{"formula": "orthorhombic Fe2 Ir1 Ni5", "sg": "Pbam, orthorhombic", "xc": "DFT-r2SCAN", "J_s [T]": 1.35, "P(E_F) [%]": -32}
{"formula": "monoclinic K1 O7 P2 Yb1", "sg": "P21/c, monoclinic", "xc": "DFT-r2SCAN", "J_s [T]": 0.069}
{"formula": "cubic B3 Ce1 Cl1 H12 Li1", "sg": "I-43m, cubic", "xc": "DFT-r2SCAN", "J_s [T]": 0.058}
{"formula": "orthorhombic Fe2 Sn1", "sg": "Pnma, orthorhombic", "xc": "DFT-r2SCAN", "J_s [T]": 1.36, "P(E_F) [%]": -56}
{"formula": "cubic Ga1 Rh1 Ti2", "sg": "F-43m, cubic", "xc": "DFT-r2SCAN", "J_s [T]": 0.40, "P(E_F) [%]": 80}
{"formula": "cubic Cs2CoF6 (cesium hexafluorocobaltate(IV))", "sg": "Fm-3m, cubic", "xc": "r²SCAN+U", "J_s [T]": 0.066}
{"formula": "tetragonal Na2 S4 Sr1 U1", "sg": "I-4m2, tetragonal", "xc": "DFT-r2SCAN", "J_s [T]": 0.12}
{"formula": "cubic Ba1 Mg1 O6 Sr1 Ta1", "sg": "F-43m, cubic", "xc": "DFT-r2SCAN", "J_s [T]": 0.087, "P(E_F) [%]": -98}
{"formula": "orthorhombic Fe2 In1 Sc6", "sg": "Immm, orthorhombic", "xc": "DFT-r2SCAN", "J_s [T]": 0.082, "P(E_F) [%]": -5}
{"formula": "monoclinic Li4 O6 Rh1 Si1", "sg": "C2, monoclinic", "xc": "DFT-r2SCAN", "J_s [T]": 0.12}
{"formula": "orthorhombic C2 Mn2 Sc1", "sg": "Fddd, orthorhombic", "xc": "DFT-r2SCAN", "J_s [T]": 0.54, "P(E_F) [%]": 11}
{"formula": "triclinic Na4 O5 Re1", "sg": "P-1, triclinic", "xc": "DFT-r2SCAN", "J_s [T]": 0.099}